First-principles data

1. Ba₂PtZn (Amm2): DFT-HSE06 volume of the unit cell (Z = 2) 277.5 Å³
2. F₆HfLi₂ (P3̄1m): r2SCAN+rVV10 cell volume 96.12 Å³, number of formula units Z 1
3. HoTiSi (P4/nmm): DFT-r2SCAN unit cell volume 121.8 Å³, number of atoms in the cell 6
4. COScY (P6₃mc): WC cell volume 120.8 Å³, number of atoms in the cell 8